First-principles data

According to r2SCAN, TbPdAl in Pnma has a Tb 5d projected DOS at the Fermi level (states/eV per Tb atom) of 0.56, a Pd 4d projected DOS at the Fermi level (states/eV per Pd atom) of 0.12 and an Al 3p projected DOS at the Fermi level (states/eV per Al atom) of 0.42.
At the r2SCAN level, orthorhombic SrMg2Zn3 in Cmcm shows a Sr 4d projected DOS at the Fermi level (states/eV per Sr atom) of 0.70 and a Zn 3d projected DOS at the Fermi level (states/eV per Zn atom) of 0.004.
According to r2SCAN, Ba2Pd3P in Pmm2 has a Ba 5d projected DOS at the Fermi level (states/eV per Ba atom) of 0.24, a Pd 4d projected DOS at the Fermi level (states/eV per Pd atom) of 0.34 and a P 3p projected DOS at the Fermi level (states/eV per P atom) of 0.78.
At the r2SCAN level, Sr2Al3Sn in R-3m shows a Sr 4d projected DOS at the Fermi level (states/eV per Sr atom) of 0.38, an Al 3p projected DOS at the Fermi level (states/eV per Al atom) of 0.35, a Sn 5s projected DOS at the Fermi level (states/eV per Sn atom) of 0.020 and a Sn 5p projected DOS at the Fermi level (states/eV per Sn atom) of 0.33.
At the r2SCAN level, monoclinic Sc4Ni2Sn5 in P2/m shows a Sc 3d projected DOS at the Fermi level (states/eV per Sc atom) of 0.64, a Ni 3d projected DOS at the Fermi level (states/eV per Ni atom) of 0.39, a Sn 5s projected DOS at the Fermi level (states/eV per Sn atom) of 0.048 and a Sn 5p projected DOS at the Fermi level (states/eV per Sn atom) of 0.29.
According to r2SCAN, orthorhombic Sc5Ir6Zn in Immm has a Sc 3d projected DOS at the Fermi level (states/eV per Sc atom) of 0.28, an Ir 5d projected DOS at the Fermi level (states/eV per Ir atom) of 0.16 and a Zn 3d projected DOS at the Fermi level (states/eV per Zn atom) of 0.013.
At the r2SCAN level, tetragonal MgHf2FeIr2Al2 in P-4m2 shows a Hf 5d projected DOS at the Fermi level (states/eV per Hf atom) of 0.31, a Fe 3d projected DOS at the Fermi level (states/eV per Fe atom) of 1.60, an Ir 5d projected DOS at the Fermi level (states/eV per Ir atom) of 0.28 and an Al 3p projected DOS at the Fermi level (states/eV per Al atom) of 0.20.
At the r2SCAN level, tetragonal LaIr4Si2 in P4_2/mnm shows a La 5d projected DOS at the Fermi level (states/eV per La atom) of 0.19, a La 4f projected DOS at the Fermi level (states/eV per La atom) of 0.053, an Ir 5d projected DOS at the Fermi level (states/eV per Ir atom) of 0.57 and a Si 3p projected DOS at the Fermi level (states/eV per Si atom) of 0.17.
At the r2SCAN level, tetragonal LaMgSi in P4/nmm shows a La 5d projected DOS at the Fermi level (states/eV per La atom) of 0.58, a La 4f projected DOS at the Fermi level (states/eV per La atom) of 0.041 and a Si 3p projected DOS at the Fermi level (states/eV per Si atom) of 0.042.
At the r2SCAN level, orthorhombic YHf2P3 in Immm shows an Y 4d projected DOS at the Fermi level (states/eV per Y atom) of 0.32, a Hf 5d projected DOS at the Fermi level (states/eV per Hf atom) of 0.57 and a P 3p projected DOS at the Fermi level (states/eV per P atom) of 0.10.
At the r2SCAN level, orthorhombic Sc4CO in Imma shows a Sc 3d projected DOS at the Fermi level (states/eV per Sc atom) of 0.94, a C 2p projected DOS at the Fermi level (states/eV per C atom) of 0.059 and an O 2p projected DOS at the Fermi level (states/eV per O atom) of 0.025.
At the r2SCAN level, monoclinic Sr2MgPd2 in C2/m shows a Sr 4d projected DOS at the Fermi level (states/eV per Sr atom) of 0.46 and a Pd 4d projected DOS at the Fermi level (states/eV per Pd atom) of 0.11.
According to r2SCAN+rVV10, monoclinic Ba2YIn2Bi4 in C2/m has a Ba 5d projected DOS at the Fermi level (states/eV per Ba atom) of 0.21, an Y 4d projected DOS at the Fermi level (states/eV per Y atom) of 0.31, an In 5s projected DOS at the Fermi level (states/eV per In atom) of 0.26, an In 5p projected DOS at the Fermi level (states/eV per In atom) of 0.13, a Bi 6s projected DOS at the Fermi level (states/eV per Bi atom) of 0.016 and a Bi 6p projected DOS at the Fermi level (states/eV per Bi atom) of 0.28.
According to r2SCAN, V2CrGe in P42/mmc has a V 3d projected DOS at the Fermi level (states/eV per V atom) of 0.72, a Cr 3d projected DOS at the Fermi level (states/eV per Cr atom) of 0.50, a Ge 4s projected DOS at the Fermi level (states/eV per Ge atom) of 0.009 and a Ge 4p projected DOS at the Fermi level (states/eV per Ge atom) of 0.061.
According to r2SCAN, hexagonal Zr2Ru12Si7 in P-6 has a Zr 4d projected DOS at the Fermi level (states/eV per Zr atom) of 0.61, a Ru 4d projected DOS at the Fermi level (states/eV per Ru atom) of 1.05 and a Si 3p projected DOS at the Fermi level (states/eV per Si atom) of 0.18.
At the r2SCAN level, orthorhombic Li2CaSi in Pmmn shows a Ca 3d projected DOS at the Fermi level (states/eV per Ca atom) of 0.091 and a Si 3p projected DOS at the Fermi level (states/eV per Si atom) of 0.26.
According to r2SCAN, Ti4RhGa3 in P4/mmm has a Ti 3d projected DOS at the Fermi level (states/eV per Ti atom) of 1.23, a Rh 4d projected DOS at the Fermi level (states/eV per Rh atom) of 0.57, a Ga 4s projected DOS at the Fermi level (states/eV per Ga atom) of 0.029 and a Ga 4p projected DOS at the Fermi level (states/eV per Ga atom) of 0.20.
At the r2SCAN+rVV10 level, La3PI3 in I4132 shows a La 5d projected DOS at the Fermi level (states/eV per La atom) of 1.03, a La 4f projected DOS at the Fermi level (states/eV per La atom) of 0.18, a P 3p projected DOS at the Fermi level (states/eV per P atom) of 0.058 and an I 5p projected DOS at the Fermi level (states/eV per I atom) of 0.058.
According to r2SCAN, VIr2Pt in Ama2 has a V 3d projected DOS at the Fermi level (states/eV per V atom) of 0.89, an Ir 5d projected DOS at the Fermi level (states/eV per Ir atom) of 0.50 and a Pt 5d projected DOS at the Fermi level (states/eV per Pt atom) of 0.47.
At the r2SCAN level, monoclinic Y3In2Al2 in C2/m shows an Y 4d projected DOS at the Fermi level (states/eV per Y atom) of 1.01, an In 5s projected DOS at the Fermi level (states/eV per In atom) of 0.024, an In 5p projected DOS at the Fermi level (states/eV per In atom) of 0.33 and an Al 3p projected DOS at the Fermi level (states/eV per Al atom) of 0.32.
At the r2SCAN level, tetragonal Y2PdGa10 in I4/mmm shows an Y 4d projected DOS at the Fermi level (states/eV per Y atom) of 0.29, a Pd 4d projected DOS at the Fermi level (states/eV per Pd atom) of 0.088, a Ga 4s projected DOS at the Fermi level (states/eV per Ga atom) of 0.062 and a Ga 4p projected DOS at the Fermi level (states/eV per Ga atom) of 0.14.
According to r2SCAN, orthorhombic Cu2PSe3 in Imm2 has a Cu 3d projected DOS at the Fermi level (states/eV per Cu atom) of 0.28, a P 3p projected DOS at the Fermi level (states/eV per P atom) of 0.11 and a Se 4p projected DOS at the Fermi level (states/eV per Se atom) of 0.25.
At the r2SCAN level, MoMn3Ga2C2 in P3m1 shows a Mo 4d projected DOS at the Fermi level (states/eV per Mo atom) of 0.71, a Mn 3d projected DOS at the Fermi level (states/eV per Mn atom) of 0.80, a Ga 4s projected DOS at the Fermi level (states/eV per Ga atom) of 0.013, a Ga 4p projected DOS at the Fermi level (states/eV per Ga atom) of 0.13 and a C 2p projected DOS at the Fermi level (states/eV per C atom) of 0.057.
According to r2SCAN, CaCuZn3 in Cmcm has a Ca 3d projected DOS at the Fermi level (states/eV per Ca atom) of 0.57, a Cu 3d projected DOS at the Fermi level (states/eV per Cu atom) of 0.082 and a Zn 3d projected DOS at the Fermi level (states/eV per Zn atom) of 0.007.
According to r2SCAN, TiNi6Sn in P4/mmm has a Ti 3d projected DOS at the Fermi level (states/eV per Ti atom) of 0.15, a Ni 3d projected DOS at the Fermi level (states/eV per Ni atom) of 0.29, a Sn 5s projected DOS at the Fermi level (states/eV per Sn atom) of 0.016 and a Sn 5p projected DOS at the Fermi level (states/eV per Sn atom) of 0.19.
At the r2SCAN level, monoclinic SrIrO3 in C2/c shows a Sr 4d projected DOS at the Fermi level (states/eV per Sr atom) of 0.036, an Ir 5d projected DOS at the Fermi level (states/eV per Ir atom) of 1.00 and an O 2p projected DOS at the Fermi level (states/eV per O atom) of 0.28.
According to r2SCAN, orthorhombic TiNbNi in Fmmm has a Ti 3d projected DOS at the Fermi level (states/eV per Ti atom) of 1.18, a Nb 4d projected DOS at the Fermi level (states/eV per Nb atom) of 0.71 and a Ni 3d projected DOS at the Fermi level (states/eV per Ni atom) of 0.29.
At the r2SCAN level, orthorhombic Hf2Ni3Si4 in Cmce shows a Hf 5d projected DOS at the Fermi level (states/eV per Hf atom) of 0.53, a Ni 3d projected DOS at the Fermi level (states/eV per Ni atom) of 0.36 and a Si 3p projected DOS at the Fermi level (states/eV per Si atom) of 0.15.
At the r2SCAN+rVV10 level, Sm3Bi7 in Immm shows a Sm 5d projected DOS at the Fermi level (states/eV per Sm atom) of 0.42, a Bi 6s projected DOS at the Fermi level (states/eV per Bi atom) of 0.036 and a Bi 6p projected DOS at the Fermi level (states/eV per Bi atom) of 0.54.
At the r2SCAN level, orthorhombic Sc5CAs2 in Pbam shows a Sc 3d projected DOS at the Fermi level (states/eV per Sc atom) of 0.77, a C 2p projected DOS at the Fermi level (states/eV per C atom) of 0.093, an As 4s projected DOS at the Fermi level (states/eV per As atom) of 0.005 and an As 4p projected DOS at the Fermi level (states/eV per As atom) of 0.040.
According to r2SCAN, monoclinic NbO2 in P2_1/c has a Nb 4d projected DOS at the Fermi level (states/eV per Nb atom) of 0.18 and an O 2p projected DOS at the Fermi level (states/eV per O atom) of 0.015.
At the r2SCAN level, La2Pt5Al3 in Ibam shows a La 5d projected DOS at the Fermi level (states/eV per La atom) of 0.81, a La 4f projected DOS at the Fermi level (states/eV per La atom) of 0.089, a Pt 5d projected DOS at the Fermi level (states/eV per Pt atom) of 0.24 and an Al 3p projected DOS at the Fermi level (states/eV per Al atom) of 0.49.